First-principles data

At the HSE06+D3 level, orthorhombic Sn<sub>2</sub>Te<sub>3</sub> (Pnma, No. 62) (temperature: 300) shows a share of the heat-carrying phonons' scattering that is by four-phonon collisions at 300 K by the Boltzmann equation in HSE06 of 16.7 % and a free path beyond which half of the heat is carried at 300 K by the Boltzmann equation in HSE06 of 10.5 nm.